Simulation summary

LDA run on AlInAsSb (#25) finished: cell volume = 111.4 Å³, number of formula units Z = 1
HSE06 run on Cu2AlBS4 (#82) finished: cell volume = 261.8 Å³, number of atoms in the cell = 16
SOGGA run on Li2InGaSe4 (#121) finished: cell volume (16 atoms) = 361.9 Å³, volume per atom = 22.62 Å³
r2SCAN+rVV10 run on FrCsTe (#62) finished: cell volume (12 atoms) = 590.8 Å³
PBEsol run on Li2SiS3 (Imm2) finished: cell volume = 227.5 Å³, number of formula units Z = 2
PBE run on cubic Laves phase HfCr2 finished: cell volume = 356.9 Å³, number of formula units Z = 8
LDA run on rock-salt LaAs (Fm-3m) finished: cell volume (Z = 4) = 223.3 Å³
r2SCAN run on Cu3NiS4 (#121) finished: cell volume = 273.0 Å³, number of atoms in the cell = 16, volume per atom = 17.06 Å³